monoclinic TaBiBa2O6 | r²SCAN | ρ: 8.01 g cm⁻³ | ΔE vs. competing phases: 10 meV atom⁻¹ | atomization energy per atom: 5.91 eV atom⁻¹
WNi3P5 (C2/m) | r2SCAN+rVV10 | net magnetization: 0.00 μB per atom
laitakarite (Bi4Se2S), (0001) surface, top layer Se, then Bi and, on the other side, top layer Bi, then Bi | r2SCAN+rVV10 | mean E_surf: 0.20 J/m2 | cleavage energy: 25.3 meV/Å^2 | directionally averaged mean tensile surface stress f: 0.7 N/m
RuPS (P2_1/c, monoclinic), (010) surface, top layer PS, then 2 Ru, from the bulk band edges | HSE06 | surface electron affinity (EA): 4.48 eV